Calculated properties

r2SCAN+rVV10 run on K(H2SeO3)(HSeO3) (P21/c) finished: E_above_hull = 0.0 meV atom⁻¹, crystal binding energy relative to isolated atoms = 3.67 eV atom⁻¹, ρ = 3.25 g cm⁻³; vs lab value: K(H2SeO3)(HSeO3) (I, Pbcn): density 3.08 g/cm³ (298 K, X-ray)
r2SCAN+rVV10 run on EuCl2·2H2O (C2/c) finished: E_above_hull = 0.0 meV atom⁻¹, crystal binding energy relative to isolated atoms = 3.91 eV atom⁻¹, ρ = 3.71 g cm⁻³
r2SCAN+rVV10 run on C14H9N3O3 (P21) finished: E_above_hull = 372 meV atom⁻¹, crystal binding energy relative to isolated atoms = 5.28 eV atom⁻¹, ρ = 1.56 g cm⁻³
r²SCAN run on CaZn3O4 (Amm2) finished: E_above_hull = 97 meV atom⁻¹, crystal binding energy relative to isolated atoms = 4.17 eV atom⁻¹, ρ = 4.99 g cm⁻³
r2SCAN+rVV10 run on Cs2(O2)Cl (C2/m) finished: E_above_hull = 21 meV atom⁻¹, crystal binding energy relative to isolated atoms = 3.24 eV atom⁻¹, ρ = 4.24 g cm⁻³
r²SCAN run on NaPdInF6 (P-31c) finished: E_above_hull = 33 meV atom⁻¹, crystal binding energy relative to isolated atoms = 3.80 eV atom⁻¹, ρ = 4.64 g cm⁻³
r2SCAN+U+rVV10 run on HgMnBr4 (R-3m) finished: E_above_hull = 15 meV atom⁻¹, ρ = 5.65 g cm⁻³, formation energy E_f calculated with spin–orbit coupling (SOC) = -0.879 eV atom⁻¹
r2SCAN+rVV10 run on TlTaOBr4 (C2) finished: E_above_hull = 0.0 meV atom⁻¹, crystal binding energy relative to isolated atoms = 4.25 eV atom⁻¹, ρ = 6.38 g cm⁻³, formation energy E_f calculated with spin–orbit coupling (SOC) = -1.445 eV atom⁻¹